Computed values

NaPdPS₄ (space group Fmmm)
functional: hybrid DFT (HSE06)
theoretical maximum gap around the Fermi energy: 2.188 eV
theoretical energy gap between occupied and unoccupied states: 2.188 eV

RbPtO6I (space group P312), neutral O vacancy, 27-atom cell
functional: Hartree-Fock
theoretical maximum gap around the Fermi energy: 8.736 eV
theoretical energy gap between occupied and unoccupied states: 8.736 eV